Calculated properties

crystal  symmetry  functional  volume per atom [Å³ per atom]
Mg2Zn3Se5  I4/mmm  MACE-MPA-0 (machine-learned potential)  19.9